DFT results

As2 Cs2 Na3 Rb1 (R-3m) by GGA-PBEsol (remark: doubtful: the cell and its end members may not have kept one structure) → ΔE_mix vs. R-3m Cs3Na3As2 and R-3m Rb3Na3As2 13.35 meV per atom